r2SCAN with spin–orbit coupling gives conduction electrons in Cs2Al2Si3O10 [No. 43] a (PF/τ)_max (300 K) of 2.8 ×10¹⁰ W/(m K² s), a (PF/τ)_max (600 K) of 7.8 ×10¹⁰ W/(m K² s) and a (PF/τ)_max (900 K) of 14 ×10¹⁰ W/(m K² s).

r2SCAN with spin–orbit coupling predicts that hole transport in PtGeO4 [No. 12] has a (PF/τ)_max (300 K) of 23 ×10¹⁰ W/(m K² s), a (PF/τ)_max (600 K) of 43 ×10¹⁰ W/(m K² s) and a (PF/τ)_max (900 K) of 49 ×10¹⁰ W/(m K² s).

HSE06 predicts that holes in DyPdSb [P63mc] has a (PF/τ)_max (300 K) of 1.1 ×10¹⁰ W/(m K² s), a (PF/τ)_max (600 K) of 3.4 ×10¹⁰ W/(m K² s) and a (PF/τ)_max (900 K) of 6.0 ×10¹⁰ W/(m K² s).

HSE06 with spin–orbit coupling predicts that hole transport in Na8SnSi6O18 [No. 166] (remark: The holes are so heavy that they may hop rather than move in bands, which the calculation assumes) has a (PF/τ)_max (300 K) of 11 ×10¹⁰ W/(m K² s), a (PF/τ)_max (600 K) of 12 ×10¹⁰ W/(m K² s) and a (PF/τ)_max (900 K) of 11 ×10¹⁰ W/(m K² s).